Simulation summary

With PBEsol, we obtain for SnNb₆Sb (Pm3̄) (remark: doubtful: the cell and its end members may not have kept one structure) a ΔH_mix relative to Nb₃Sn (Pm3̄n) and Nb₃Sb (Pm3̄n) of -2.847 meV atom⁻¹.